Computed values

Y$_{5}$Zr$_{3}$N$_{8}$ in R$\bar{3}$m by DFT (r2SCAN) => volume of the conventional unit cell (hexagonal axes, 48 atoms) 647.1 Å³
PbIn4P4Se in R3m by DFT (r2SCAN) => unit cell volume (hexagonal axes, 30 atoms) 839.9 Å³, volume per atom 28.00 Å³
K$_{3}$Cu$_{3}$W$_{2}$S$_{7}$ in P2$_{1}$ by DFT (r2SCAN) => cell volume V (60 atoms) 1538 Å³, volume per atom 25.64 Å³
Rb$_{2}$Co$_{2}$As$_{2}$O$_{7}$ in Imm2 by PBE+U => cell volume V 510.4 Å³, number of formula units Z 2